Q: What does r2SCAN give for Ba₃Au₂Sn₄ intermetallic (C2/m)?
A: The absorption of a small sphere in water (400 to 700 nm) is 15 μm²/μm³ and the absorption of a small sphere in water (700 to 1350 nm) is 5.9 μm²/μm³.

Task: estimate the r2SCAN result for Ir₂InGa₂ intermetallic (P4/mbm).
Answer: absorption of a small sphere in water (400 to 700 nm) 15 μm²/μm³ and absorption of a small sphere in water (700 to 1350 nm) 4.8 μm²/μm³

Q: What does r2SCAN give for CaYAg₃ intermetallic (Cmcm)?
A: The absorption of a small sphere in water (400 to 700 nm) is 41 μm²/μm³ and the absorption of a small sphere in water (700 to 1350 nm) is 4.0 μm²/μm³.

Q: What does r2SCAN give for La2Pd9Bi (P4/mmm)?
A: The absorption of a small sphere in water (400 to 700 nm) is 12 μm²/μm³ and the absorption of a small sphere in water (700 to 1350 nm) is 5.7 μm²/μm³.

Q: What does r2SCAN give for Pd₃Cu₃Zn₂ intermetallic (Pmmm)?
A: The absorption of a small sphere in water (400 to 700 nm) is 20 μm²/μm³ and the absorption of a small sphere in water (700 to 1350 nm) is 4.3 μm²/μm³.

Task: estimate the r2SCAN result for Ag₂Ga₁₀Sn intermetallic (Fmmm).
Answer: absorption of a small sphere in water (400 to 700 nm) 4.3 μm²/μm³ and absorption of a small sphere in water (700 to 1350 nm) 1.1 μm²/μm³

Q: What does r2SCAN give for Mg₃Rh₂IrIn₃ intermetallic (P6̄2m)?
A: The absorption of a small sphere in water (400 to 700 nm) is 19 μm²/μm³ and the absorption of a small sphere in water (700 to 1350 nm) is 6.1 μm²/μm³.

Q: What does r2SCAN+rVV10 give for GeTeSe (Immm)?
A: The absorption of a small sphere in water (400 to 700 nm) is 7.3 μm²/μm³ and the absorption of a small sphere in water (700 to 1350 nm) is 6.3 μm²/μm³.

Task: estimate the r2SCAN result for Gd₂Cu₂Tl intermetallic (Cmmm).
Answer: absorption of a small sphere in water (400 to 700 nm) 20 μm²/μm³ and absorption of a small sphere in water (700 to 1350 nm) 7.0 μm²/μm³

Q: What does r2SCAN give for TiPd intermetallic (P4/mmm)?
A: The absorption of a small sphere in water (400 to 700 nm) is 18 μm²/μm³ and the absorption of a small sphere in water (700 to 1350 nm) is 5.2 μm²/μm³.

Q: What does r2SCAN give for WRuIr6 (P4/mmm)?
A: The absorption of a small sphere in water (400 to 700 nm) is 7.6 μm²/μm³ and the absorption of a small sphere in water (700 to 1350 nm) is 2.7 μm²/μm³.

Q: What does r2SCAN give for W₂PdPt₈ intermetallic (C2/m)?
A: The absorption of a small sphere in water (400 to 700 nm) is 10 μm²/μm³ and the absorption of a small sphere in water (700 to 1350 nm) is 2.7 μm²/μm³.

Task: estimate the r2SCAN result for RhPdB (C2/m).
Answer: absorption of a small sphere in water (400 to 700 nm) 19 μm²/μm³ and absorption of a small sphere in water (700 to 1350 nm) 4.5 μm²/μm³

Q: What does r2SCAN+rVV10 give for ZrCuKTeS₂ (Cmcm)?
A: The absorption of a small sphere in water (400 to 700 nm) is 13 μm²/μm³ and the absorption of a small sphere in water (700 to 1350 nm) is 1.1 μm²/μm³.

Task: estimate the r2SCAN result for TiCoRuSn intermetallic (F4̄3m).
Answer: absorption of a small sphere in water (400 to 700 nm) 6.5 μm²/μm³ and absorption of a small sphere in water (700 to 1350 nm) 3.5 μm²/μm³

Q: What does r2SCAN give for MoSi2-type PdZr₂ (I4/mmm)?
A: The absorption of a small sphere in water (400 to 700 nm) is 14 μm²/μm³ and the absorption of a small sphere in water (700 to 1350 nm) is 3.8 μm²/μm³.